First-principles data

barium bismuth tantalum oxide Ba₂BiTaO₆ (R3̄, no. 148) | MACE-MPA-0 (machine-learned potential) | cell volume V (hexagonal axes) 489.8 Å³ | number of formula units Z 3
double perovskite CoO₆Pr₂Ti | r2SCAN+U | cell volume V 244.8 Å³ | number of formula units Z 2
monoclinic Cr₃Se₄ | LDA | cell volume V 252.7 Å³ | number of formula units Z 2
ClI₅In₂KY (P1, no. 1) | PET-MAD-S 1.6 (machine-learned potential) | cell volume V 443.8 Å³ | number of formula units Z 1 | volume per atom 44.38 Å³
Mg₂SSe (I4̄2d, no. 122) | PBEsol+D3(BJ) | cell volume V 376.8 Å³ | number of atoms in the cell 16 | volume per atom 23.55 Å³
BrClF₈Li₂ (P4̄, no. 81) | r2SCAN+D3(BJ)-ATM (remark: doubtful: it relaxed to a cell whose proportions differ from the given one's by over 8%) | cell volume V (Z = 1) 168.2 Å³
LaPt5 (P6/mmm) | SevenNet-l3i5 (machine-learned potential) | cell volume V 114.7 Å³ | number of atoms in the cell 6
SbSe₂Y₃ (Immm, no. 71) | HSEsol | cell volume V (Z = 2) 299.5 Å³
Pb₂Cd intermetallic (I4/mmm, no. 139) | PBE | cell volume V 177.5 Å³ | number of formula units Z 2
O₄SiSn (I4̄, no. 82) | HSE06 | cell volume V (12 atoms) 220.8 Å³
nickel gold carbide Ni₃AuC (R3̄m, no. 166) | PBEsol | cell volume V (hexagonal axes) 163.4 Å³ | number of atoms in the cell 15
Al₂Se₂Te (I4₁md, no. 109) | r2SCAN+rVV10 | cell volume V (Z = 4) 564.0 Å³ | volume per atom 28.20 Å³